Compound & Symmetry & Functional & Result \\
\hline
Cs2Be2Br5Cl & #8 & r2SCAN & unit-cell volume 664.4 Å³; number of formula units Z 2 \\
HfMn4Zn & #216 & MACE-MPA-0 (machine-learned potential) & unit cell volume 317.3 Å³; number of atoms in the cell 24 \\
ordered YTa0.5Nb0.5O4 & #21 & PBE & unit-cell volume (24 atoms) 359.2 Å³ \\
rock-salt ScN & - & PBE & volume of the unit cell (Z = 4) 91.82 Å³; volume per atom 11.48 Å³ \\
LiAlF4 & #12 & r2SCAN & unit-cell volume (24 atoms) 388.3 Å³; volume per atom 16.18 Å³ \\
NiP4 & #14 & r2SCAN & conventional cell volume 150.8 Å³; number of atoms in the cell 10; volume per atom 15.08 Å³ \\
ScHfO & #129 & r2SCAN+rVV10 & cell volume 88.46 Å³; number of formula units Z 2 \\
Sn4S4Te3Se & #6 & r2SCAN+D3(BJ) & unit cell volume 326.3 Å³; number of formula units Z 1 \\